compound  space group  case  functional  remark  result
ordered Hf₀.₂₅Zr₀.₇₅Zn₂  P3m1, trigonal  -  DFT-LDA  -  density of states within about 0.4 eV of the Fermi level 0.939 states/eV per atom
C2 Ni1 Pu1  Amm2, orthorhombic  -  r²SCAN  -  states at Fermi level with spin-orbit coupling 0.66 per eV per atom
Cs1 K1 Se3  Cmc2₁, orthorhombic  bands: hse06, direction: fastest, kelvin: 300, field: 58, length: 50  ensemble Monte Carlo (on r²SCAN's valleys corrected by HSE06)  -  maximum drift velocity of electrons 0.65 10⁷ cm/s; field at which electrons reach 90% of their maximum velocity 120 kV/cm; fall of the electrons' velocity between the field of its maximum and twice that field 12 %; drift velocity of electrons at 58 kV/cm 0.35 10⁷ cm/s; mean energy of electrons at 58 kV/cm 0.053 eV; mean velocity of electrons over their first 50 nm at 58 kV/cm 0.34 10⁷ cm/s
K2 O2 Pt1 Rb1  Pnnm, orthorhombic  -  r²SCAN  -  effective density of valence states at 300 K 6.7e+20 per cm³; distance to the next valence band of its spin 0.00 eV; distance to the valence top of the other spin 0.26 eV
ordered Sr₀.₇₅Ca₀.₂₅O  Cmmm, orthorhombic  V_O defect, Wyckoff 4i, at 0 0.26 0 in direct coordinates  r²SCAN with HSE06 band edges  further charges may be stable  emission width at 300 K (electron capture at charge +2) 0.53 eV
Mn1 Pa2 S6  Pnnm, orthorhombic  -  r²SCAN+rVV10  -  calculated least direct gap 1.10 eV; calculated band gap with spin-orbit coupling 0.94 eV
C1 Ga1 Li1  F4̄3m, cubic  -  PET-OMat-S (machine-learned potential)  -  shear modulus (Hill average) 115.1 GPa; Young's modulus (Hill average) 260.1 GPa; elastic constant C11 317.8 GPa; elastic constant C12 17.03 GPa; elastic constant C44 96.13 GPa; Poisson's ratio (Hill average) 0.130
CsCl-type ZrIr  -  -  HSEsol  -  net moment 0.20 μB per atom
BaAg2Hg2O4  P4/nbm  -  r²SCAN  -  energy above hull 0.0 meV/atom; cohesive energy 3.18 eV/atom; density 8.24 g/cm³; formation energy with spin-orbit coupling -0.959 eV/atom
(NH4)3KCu2Cl8·4H2O  P-4  -  r²SCAN+rVV10  -  hole mass (in the ab plane) 2.3 m_e; hole mass (along c) 3.6 m_e
Ge3 Mo1 W4  I4/mcm, tetragonal  -  r²SCAN  -  density 14.47 g/cm³; mean distance to the nearest neighbour 2.560 Å; lattice constant a 9.848 Å; lattice constant c 4.966 Å; mean distance from the W site to its 15 nearest neighbours 2.939 Å
Al2 Si3 Sr3  Cmcm, orthorhombic  -  r²SCAN  -  field gradient Vzz (Al) -0.34 ×10²¹ V/m²; field gradient's asymmetry (Al) 0.95; quadrupole coupling size (Al) 1.21 MHz; highest NQR line (Al) 0.324 MHz
Ir2 Mo1  Cmcm, orthorhombic  -  r²SCAN+rVV10  -  volume 14.4 Å³ per atom
K2CdSb(SH)S3  P-1  (011) surface, ending in K over SH and S  r²SCAN+rVV10  -  outer atoms move out from slab middle (K) -0.24 Å
Ni4Pd13Sn3  P4mm  -  r²SCAN  -  density 11.12 g/cm³; energy above competing phases 29 meV/atom; cohesive energy 4.37 eV/atom; states at Fermi level 0.37 per eV per atom
Ca1 Ir9 Y2  R3̄m, rhombohedral  -  r²SCAN  -  mean Bader basin volume (Ca) 12.3 Å³; mean Bader basin volume (Y) 14.1 Å³; mean Bader basin volume (Ir) 18.9 Å³